DFT results

According to r2SCAN+rVV10, F-43m CdTe(110) on Amm2 BaTiO3(010) has a work of separation W<sub>sep</sub> of 0.40 J m-2, a shortest interatomic distance across the interface of 2.20 angstrom and an interface dipole of 0.48 eV. According to r2SCAN+rVV10, monoclinic P<sub>12</sub>O<sub>25</sub> in P2<sub>1</sub>/m has a D<sub>calc</sub> of 2.92 g/cm3, an energy relative to the most stable decomposition products of 10 meV/atom and an E<sub>coh</sub> per atom of 5.11 eV/atom. According to r2SCAN, rhombohedral AlAgMg<sub>6</sub>Ba<sub>2</sub> in R-3m has a G of 19.7 GPa, a modulus of elasticity of 49.0 GPa, a Poisson's ratio (μ) of 0.25, a D<sub>calc</sub> of 3.10 g/cm3, a bulk modulus of 32.0 GPa and an A^U of 0.80. At the r2SCAN+rVV10 shifted to the HSE06 gap level, triclinic C<sub>26</sub>H<sub>28</sub>N<sub>4</sub>O<sub>10</sub> in P-1 shows a refractive index at 589 nm in a direction 53° from the a axis of 1.60, a refractive index at 589 nm in a direction 42° from the a axis of 1.94 and a refractive index n at 36° from [010] (λ = 589 nm) of 2.16. At the r2SCAN level, monoclinic TlCuMnS3 in P21/m shows a V<sub>zz</sub>(Tl) of -5.14 ×10²¹ V/m², an asymmetry parameter η of the Tl EFG tensor of 0.61, a V<sub>zz</sub>(Cu) of -2.47 ×10²¹ V/m², an asymmetry parameter η of the Cu EFG tensor of 0.88, a magnitude of C<sub>Q</sub>(Cu) of 13.1 MHz and a highest ν<sub>NQR</sub>(Cu) of 7.36 MHz. According to r2SCAN+rVV10 with HSE06 band edges, a nitrogen-for-sulfur substitution (N<sub>S</sub>) in monoclinic AsS<sub>2</sub> in P2<sub>1</sub> (2a site at x = 0.32, y = 0.51, z = 0.98, growth conditions giving the lowest defect formation energy) has a formation energy with the Fermi level at midgap of 3.05 eV. At the Boltzmann equation in r2SCAN level, tetragonal Sn<sub>2</sub>Cs<sub>4</sub>Br<sub>3</sub>Cl<sub>9</sub> in P4mm (temperature: 300) shows a lattice thermal conductivity (κ<sub>xx</sub> + κ<sub>yy</sub> + κ<sub>zz</sub>)/3 at 300 K in r2SCAN of 0.39 W/(m·K), a r2SCAN Boltzmann-transport lattice thermal conductivity anisotropy (highest/lowest direction) at 300 K of 1.18, a ⟨Γ/ω⟩ (phonon BTE, r2SCAN, 300 K) of 6.48 % and a relative coherence contribution to the lattice thermal conductivity at 300 K (BTE, r2SCAN) of 25.34 %. According to r2SCAN+rVV10, Na2ScPuSe4 in P2/m has a magnetic moment of 0.62 Bohr magnetons per atom. At the r2SCAN level, orthorhombic GaHf<sub>4</sub>Si<sub>3</sub> in Pmm2 shows a Hf 5d partial density of states at the Fermi level per eV per Hf atom of 0.56, a Ga 4s partial density of states at the Fermi level per eV per Ga atom of 0.006, a Ga 4p partial density of states at the Fermi level per eV per Ga atom of 0.10 and a Si 3p partial density of states at the Fermi level per eV per Si atom of 0.078. According to HSE06, as a correction to r2SCAN+rVV10, the (001) surface of K2ScCuP2 in P-4m2 has a surface IP_HSE06 of 1.75 eV and an E<sub>vac</sub> − E<sub>CBM</sub> (HSE06, most stable face) of -0.36 eV. At the MACE-MPA-0+D3(BJ) (machine-learned potential) level, trigonal Li<sub>2</sub>TeI<sub>6</sub> in P-31m shows an arithmetic mean of the Voigt and Reuss shear moduli of 7.35 GPa, a Hill Young's modulus E<sub>H</sub> of 18.74 GPa, an elastic modulus C<sub>11</sub> of 34.19 GPa, an elastic modulus C<sub>12</sub> of 10.25 GPa, an elastic modulus C<sub>13</sub> of 5.70 GPa and an elastic modulus C<sub>33</sub> of 19.40 GPa. According to r2SCAN+rVV10 with HSE06 band edges, a strontium-for-silver substitution (Sr<sub>Ag</sub>) in monoclinic CdAg<sub>2</sub>GeTe<sub>2</sub>Se<sub>2</sub> in C2 (growth conditions giving the lowest defect formation energy) has a defect formation energy ΔH<sub>D</sub>,q (q = +1, E<sub>F</sub> = E<sub>V</sub>) of 1.01 eV, a defect formation energy ΔH<sub>D</sub>,q (q = 0, E<sub>F</sub> = E<sub>V</sub>) of 1.79 eV and a defect formation energy ΔH<sub>D</sub>,q (q = -1, E<sub>F</sub> = E<sub>V</sub>) of 2.99 eV. At the r2SCAN level, tetragonal InPt<sub>2</sub>SrGe in P4/nmm shows a magnitude of C<sub>Q</sub>(In) of 96.5 MHz, a highest ν<sub>NQR</sub>(In) of 16.1 MHz, a V<sub>zz</sub>(Ge) of -3.43 ×10²¹ V/m², an asymmetry parameter η of the Ge EFG tensor of 0.00, a magnitude of C<sub>Q</sub>(Ge) of 16.3 MHz and a highest ν<sub>NQR</sub>(Ge) of 2.71 MHz. According to r2SCAN, C-type Pm<sub>2</sub>O<sub>3</sub> has a ratio of bulk modulus to shear modulus of 2.49, a longitudinal sound velocity of 5.61 km/s, a transverse sound velocity of 2.87 km/s, an average sound velocity of 3.21 km/s, a Debye characteristic temperature of 374 K and a κ<sub>L</sub>,min of 0.96 W/(m·K). At the r2SCAN level, Sc4AuAsSe2 in P2/m shows a density of states at the Fermi energy of 0.57 per eV per atom. According to r2SCAN, tetragonal Na5CoO2Se in P4/mmm has a volume of 19.1 Å^3/atom. At the MACE-MPA-0 (machine-learned potential) level, monoclinic Mo<sub>2</sub>Cr<sub>3</sub>VGe<sub>2</sub> in C2 shows a volume of 13.5 Å^3/atom. At the r2SCAN+rVV10 with HSE06 band edges level, La on Ba's site in Ba2YGaTe5 in Cmc21 (site 4a at 0 0.13 0.36, in the growth that favours it most) shows a formation energy with the Fermi level at midgap of -0.26 eV. According to HSE06, holes trapped by the film itself in amorphous O-La-Al (20 at.% La and 20 at.% Al, balance O) (mean across sites) (remark: this method missed its lab check; a learned potential made the glass) has an E<sub>t</sub> − E<sub>V</sub>, vertical transition +1 → 0 of 2.68 eV and a vertical (Franck–Condon) +1 → 0 transition level below the CBM of 2.59 eV. At the r2SCAN level, a NaCl-type TmN(210) slab (top layer TmN, then TmN, from the bulk band edges) (remark: 4f levels left out) shows a valence band maximum below the vacuum level of 3.50 eV. According to r2SCAN, Mg3Zn5Ga2 in C2/c has a mean Bader effective charge Q<sub>B</sub> of Mg of 1.47 e, a mean Bader effective charge Q<sub>B</sub> of Zn of -0.71 e and a mean Bader effective charge Q<sub>B</sub> of Ga of -0.42 e. At the r2SCAN level, tetragonal Zn<sub>4</sub>CuRh<sub>3</sub>Sr<sub>2</sub> in P-4m2 shows a density of states at the Fermi energy of 0.35 per eV per atom. At the r2SCAN level, monoclinic Rh<sub>3</sub>Nb<sub>2</sub>MgSb<sub>3</sub> in Cc shows a Nb–Rh nearest-neighbor distance of 2.57 angstrom, a Rh–Sb nearest-neighbor distance of 2.63 angstrom and a Mg–Rh nearest-neighbor distance of 2.75 angstrom. According to HSE06, a trigonal In<sub>2</sub>Te(0001) slab in P-3m1 (slab thickness = 11.0 Å) (remark: doubtful: it includes the strain energy of another functional's geometry) has a specific surface energy of 0.24 J m-2. According to r2SCAN, orthorhombic VInO<sub>4</sub> in Cmcm (uniaxial [100] strain of +1.6%, laterally clamped) has a strain energy per atom of 2.302 meV/atom and a uniaxial tensile stress (negative in compression) of 3.378 GPa. At the PBEsol level, Sc2MnCuSi4 in Amm2 (-1.2% biaxial strain in the (001) plane) shows a volume of 13.9 Å^3/atom. According to r2SCAN, monoclinic BeCaSi<sub>2</sub>O<sub>6</sub> in C2/c has a Si 3p orbital occupancy per atom of 0.9, a barycentre of the filled part of the Si 3p band referenced to the valence band edge E<sub>v</sub> of -4.31 eV, an O 2p orbital occupancy per atom of 5.2 and a barycentre of the filled part of the O 2p band referenced to the valence band edge E<sub>v</sub> of -2.48 eV. At the r2SCAN level, Ni3Sr on amorphous HfO2 (remark: a learned potential made the glass; this method failed a lab check: effective work function on HfO₂) shows an effective work function of 3.37 eV. At the r2SCAN level, AlInBi4Se8 in P2/m (-2% uniaxial strain along [100]) shows a unit-cell parameter a of 7.422 angstrom, a lattice parameter b of 3.862 angstrom, a unit-cell parameter c of 13.45 angstrom, a D<sub>calc</sub> of 6.936 g/cm3, a mean nearest-neighbour distance of 2.707 angstrom and a shortest In–X distance (X in the first shell) of 2.732 angstrom. At the r2SCAN level, monoclinic Al<sub>4</sub>Pd<sub>2</sub>La<sub>3</sub> in C2/m shows an intensity reflection coefficient at 450 nm of 56 %, an intensity reflection coefficient at 550 nm of 56 %, an intensity reflection coefficient at 633 nm of 58 % and an intensity reflection coefficient at 650 nm of 59 %. According to r2SCAN+rVV10 with HSE06 band edges, the hydrogen interstitial (H<sub>i</sub>) in orthorhombic AgYBaSe<sub>3</sub> in Cmcm has an E(+/-) - E<sub>VBM</sub> of 1.22 eV and an E<sub>CBM</sub> - E(+/-) of 0.86 eV. At the r2SCAN level, Ti2FeIr2AuAl2 in P-4m2 shows a density of states at the Fermi energy of 0.46 per eV per atom.